Simulation summary

compound  symmetry  method  exchange stiffness [pJ/m]
EuTiF6  Fm-3m  r2SCAN+U  0.09